First-principles data

According to r2SCAN with spin–orbit coupling, MoP2 in Cmc21 (remark: The undoped crystal's own electrons and holes change the coefficient by 10 μV/K or more up to 10²¹ per cm³ at 300 K, up to 10²¹ at 600 K and up to 10²¹ at 900 K, and the second set's often at heavier doping and lower temperature too. Those values, of which some even have their sign reversed, hang on the overlap, and on giving electrons and holes the same relaxation time. r2SCAN can close a real gap. HSE06 gives these bands no gap) has an undoped a-axis Seebeck coefficient at 300 K of 5 uV/K, an undoped a-axis Seebeck coefficient at 600 K of 7 uV/K, an undoped a-axis Seebeck coefficient at 900 K of 6 uV/K, a Seebeck coefficient Sb of the undoped material at 300 K of -14 uV/K, a Seebeck coefficient Sb of the undoped material at 600 K of -27 uV/K and a Seebeck coefficient Sb of the undoped material at 900 K of -38 uV/K. According to HSE06 with spin–orbit coupling, Bi2SeS2 in Immm has an undoped a-axis Seebeck coefficient at 300 K of -174 uV/K, an undoped a-axis Seebeck coefficient at 600 K of -234 uV/K, an undoped a-axis Seebeck coefficient at 900 K of -226 uV/K, a Seebeck coefficient Sb of the undoped material at 300 K of 109 uV/K, a Seebeck coefficient Sb of the undoped material at 600 K of 81 uV/K and a Seebeck coefficient Sb of the undoped material at 900 K of 56 uV/K. According to r2SCAN with spin–orbit coupling, the barium copper phosphide BaCuP in P63/mmc (remark: The undoped crystal's own electrons and holes change the coefficient by 10 μV/K or more up to 10²⁰ per cm³ at 300 K, up to 10²¹ at 600 K and up to 10²¹ at 900 K, and the second set's often at heavier doping and lower temperature too. Those values, of which some even have their sign reversed, hang on the overlap, and on giving electrons and holes the same relaxation time. r2SCAN can close a real gap. HSE06 gives these bands no gap) has an undoped Seebeck coefficient at 300 K of -1 uV/K and an undoped Seebeck coefficient at 600 K of 0 uV/K. At the r2SCAN with spin–orbit coupling level, ordered CdTe0.8Se0.2 in P3m1 (remark: The undoped crystal's own electrons and holes change the coefficient by 10 μV/K or more up to 10¹⁹ per cm³ at 900 K, and the second set's often at heavier doping and lower temperature too. Those values hang on the gap, and on giving electrons and holes the same relaxation time. r2SCAN usually makes a gap too narrow. HSE06 gives these bands a gap of 0.89 eV) shows an undoped a-axis Seebeck coefficient at 300 K of -323 uV/K, an undoped a-axis Seebeck coefficient at 600 K of -255 uV/K and an undoped a-axis Seebeck coefficient at 900 K of -194 uV/K. At the HSE06 with spin–orbit coupling level, GeP2Se6 in R3 shows an undoped Seebeck coefficient at 600 K of -577 uV/K and an undoped Seebeck coefficient at 900 K of -370 uV/K. At the r2SCAN with spin–orbit coupling level, Cd2Si2AsP3 in C2 shows an undoped thermopower at 900 K with ∇T along the direction of best electrical conduction of -310 uV/K, a Seebeck coefficient S of the undoped material at 900 K along the axis of second-highest conductivity of -350 uV/K and a thermopower S at 900 K (undoped, direction of third-highest electrical conductivity) of -206 uV/K. According to r2SCAN with spin–orbit coupling, BiSnBS4 in P21 has an undoped Seebeck coefficient at 900 K of 150 uV/K. According to HSE06 with spin–orbit coupling, Bi4GeTe6S in P-3m1 has an undoped Seebeck coefficient at 600 K of -33 uV/K. According to HSE06 with spin–orbit coupling, the zirconium nickel germanide Zr3Ni4Ge4 in Immm has a c-axis Seebeck coefficient αc (undoped, T = 300 K) of -66 uV/K, a c-axis Seebeck coefficient αc (undoped, T = 600 K) of -76 uV/K and a c-axis Seebeck coefficient αc (undoped, T = 900 K) of -69 uV/K. At the r2SCAN with spin–orbit coupling level, the silver cobalt sulfide AgCoS2 in R-3m (remark: The undoped crystal's own electrons and holes change the coefficient by 10 μV/K or more up to 10¹⁹ per cm³ at 600 K and up to 10²⁰ at 900 K, and the second set's often at heavier doping and lower temperature too. Those values, of which some even have their sign reversed, hang on the gap, and on giving electrons and holes the same relaxation time. r2SCAN usually makes a gap too narrow. HSE06 gives these bands a gap of 1.23 eV) shows an undoped a-axis Seebeck coefficient at 300 K of -779 uV/K, an undoped a-axis Seebeck coefficient at 600 K of -418 uV/K, an undoped a-axis Seebeck coefficient at 900 K of -308 uV/K, a c-axis Seebeck coefficient αc (undoped, T = 300 K) of -574 uV/K, a c-axis Seebeck coefficient αc (undoped, T = 600 K) of -377 uV/K and a c-axis Seebeck coefficient αc (undoped, T = 900 K) of -313 uV/K. At the r2SCAN with spin–orbit coupling level, CdS in P63mc shows an undoped a-axis Seebeck coefficient at 900 K of -659 uV/K and a c-axis Seebeck coefficient αc (undoped, T = 900 K) of -720 uV/K. According to r2SCAN with spin–orbit coupling, Pd3Pb2S2 in R-3m (remark: The undoped crystal's own electrons and holes change the coefficient by 10 μV/K or more up to 10²¹ per cm³ at 300 K, up to 10²¹ at 600 K and up to 10²¹ at 900 K, and the second set's often at heavier doping and lower temperature too. Those values, of which some even have their sign reversed, hang on the overlap, and on giving electrons and holes the same relaxation time. r2SCAN can close a real gap) has an undoped a-axis Seebeck coefficient at 300 K of -5 uV/K, an undoped a-axis Seebeck coefficient at 600 K of -20 uV/K, an undoped a-axis Seebeck coefficient at 900 K of -29 uV/K, a c-axis Seebeck coefficient αc (undoped, T = 300 K) of -38 uV/K, a c-axis Seebeck coefficient αc (undoped, T = 600 K) of -52 uV/K and a c-axis Seebeck coefficient αc (undoped, T = 900 K) of -54 uV/K. At the r2SCAN with spin–orbit coupling level, CdZnO2 in Pmn21 (remark: The undoped crystal's own electrons and holes change the coefficient by 10 μV/K or more up to 10¹⁹ per cm³ at 600 K and up to 10²⁰ at 900 K, and the second set's often at heavier doping and lower temperature too. Those values, of which some even have their sign reversed, hang on the gap, and on giving electrons and holes the same relaxation time. r2SCAN usually makes a gap too narrow. HSE06 gives these bands a gap of 1.47 eV) shows an undoped Seebeck coefficient at 300 K of -522 uV/K, an undoped Seebeck coefficient at 600 K of -244 uV/K and an undoped Seebeck coefficient at 900 K of -163 uV/K. At the HSE06 with spin–orbit coupling level, ordered Hg0.2Cd0.8S in R3m shows an undoped a-axis Seebeck coefficient at 900 K of -565 uV/K. At the HSE06 with spin–orbit coupling level, Ag2ZnSiTe4 in I-42m shows an undoped Seebeck coefficient at 600 K of -350 uV/K and an undoped Seebeck coefficient at 900 K of -232 uV/K. At the HSE06 with spin–orbit coupling level, the rubidium platinum telluride Rb2PtTe2 in Immm shows an undoped a-axis Seebeck coefficient at 900 K of -532 uV/K, a Seebeck coefficient Sb of the undoped material at 900 K of -185 uV/K and a c-axis Seebeck coefficient αc (undoped, T = 900 K) of -121 uV/K. At the r2SCAN with spin–orbit coupling level, Ge4Te3Se in R3m (remark: The undoped crystal's own electrons and holes change the coefficient by 10 μV/K or more up to 10¹⁹ per cm³ at 600 K and up to 10²⁰ at 900 K, and the second set's often at heavier doping and lower temperature too. Those values hang on the gap, and on giving electrons and holes the same relaxation time. r2SCAN usually makes a gap too narrow. HSE06 gives these bands a gap of 0.42 eV) shows an undoped a-axis Seebeck coefficient at 300 K of 324 uV/K, an undoped a-axis Seebeck coefficient at 600 K of 202 uV/K, an undoped a-axis Seebeck coefficient at 900 K of 156 uV/K, a c-axis Seebeck coefficient αc (undoped, T = 300 K) of -56 uV/K, a c-axis Seebeck coefficient αc (undoped, T = 600 K) of 11 uV/K and a c-axis Seebeck coefficient αc (undoped, T = 900 K) of 23 uV/K. At the r2SCAN with spin–orbit coupling level, the beryllium arsenide BeAs2 in C2/c (remark: The undoped crystal's own electrons and holes change the coefficient by 10 μV/K or more up to 10¹⁸ per cm³ at 600 K and up to 10¹⁹ at 900 K, and the second set's often at heavier doping and lower temperature too. Those values hang on the gap, and on giving electrons and holes the same relaxation time. r2SCAN usually makes a gap too narrow. HSE06 gives these bands a gap of 0.92 eV) shows a thermopower S at 300 K (undoped, direction of third-highest electrical conductivity) of 6 uV/K, a thermopower S at 600 K (undoped, direction of third-highest electrical conductivity) of 18 uV/K and a thermopower S at 900 K (undoped, direction of third-highest electrical conductivity) of 45 uV/K. At the HSE06 with spin–orbit coupling level, Cu2InGaS4 in I-4 shows an undoped Seebeck coefficient at 900 K of -574 uV/K. At the r2SCAN with spin–orbit coupling level, the calcium gallium arsenide CaGa2As2 in P63/mmc (remark: The undoped crystal's own electrons and holes change the coefficient by 10 μV/K or more up to 10¹⁸ per cm³ at 600 K and up to 10¹⁹ at 900 K, and the second set's often at heavier doping and lower temperature too. Those values hang on the gap, and on giving electrons and holes the same relaxation time. r2SCAN usually makes a gap too narrow. HSE06 gives these bands a gap of 0.47 eV) shows an undoped a-axis Seebeck coefficient at 300 K of -174 uV/K, an undoped a-axis Seebeck coefficient at 600 K of -148 uV/K, an undoped a-axis Seebeck coefficient at 900 K of -161 uV/K, a c-axis Seebeck coefficient αc (undoped, T = 600 K) of 160 uV/K and a c-axis Seebeck coefficient αc (undoped, T = 900 K) of 128 uV/K. At the r2SCAN with spin–orbit coupling level, BaYCuTeSe2 in Cmcm (remark: The undoped crystal's own electrons and holes change the coefficient by 10 μV/K or more up to 10¹⁸ per cm³ at 900 K, and the second set's often at heavier doping and lower temperature too. Those values hang on the gap, and on giving electrons and holes the same relaxation time. r2SCAN usually makes a gap too narrow. HSE06 gives these bands a gap of 1.32 eV) shows an undoped Seebeck coefficient at 600 K of -13 uV/K and an undoped Seebeck coefficient at 900 K of -59 uV/K. At the r2SCAN with spin–orbit coupling level, the calcium copper scandium telluride CaCuScTe3 in P21/m (remark: The undoped crystal's own electrons and holes change the coefficient by 10 μV/K or more up to 10¹⁹ per cm³ at 600 K and up to 10²⁰ at 900 K, and the second set's often at heavier doping and lower temperature too. Those values, of which some even have their sign reversed, hang on the gap, and on giving electrons and holes the same relaxation time. r2SCAN usually makes a gap too narrow. HSE06 gives these bands a gap of 0.70 eV) shows an undoped Seebeck coefficient at 600 K of -8 uV/K and an undoped Seebeck coefficient at 900 K of -14 uV/K. At the r2SCAN with spin–orbit coupling level, Na3As (sodium arsenide) in P63/mmc (remark: The undoped crystal's own electrons and holes change the coefficient by 10 μV/K or more up to 10¹⁸ per cm³ at 600 K and up to 10¹⁹ at 900 K, and the second set's often at heavier doping and lower temperature too. Those values, of which some even have their sign reversed, hang on the gap, and on giving electrons and holes the same relaxation time. r2SCAN usually makes a gap too narrow. HSE06 gives these bands a gap of 0.66 eV) shows an undoped a-axis Seebeck coefficient at 600 K of -412 uV/K, an undoped a-axis Seebeck coefficient at 900 K of -263 uV/K, a c-axis Seebeck coefficient αc (undoped, T = 600 K) of -504 uV/K and a c-axis Seebeck coefficient αc (undoped, T = 900 K) of -340 uV/K. According to HSE06 with spin–orbit coupling, ordered HgGe0.5Si0.5P2 in I-4 has an undoped a-axis Seebeck coefficient at 900 K of -464 uV/K and a c-axis Seebeck coefficient αc (undoped, T = 900 K) of -356 uV/K.